First-principles data

formula; space group; functional; result
Co3PtPd2; C2/m; EAM (force field); "unit cell volume 156.5 Å³; number of formula units Z 2"
Mg3Sc2Rh; P4/mmm; DFT-r2SCAN; "unit cell volume 125.4 Å³; number of atoms in the cell 6"
In2Sb; P6_3/mmc; MACE-MPA-0 (machine-learned potential); unit cell volume (6 atoms) 167.2 Å³
Ca6ZrO8; Fm-3m; SevenNet-0 (machine-learned potential); unit cell volume (Z = 4) 894.7 Å³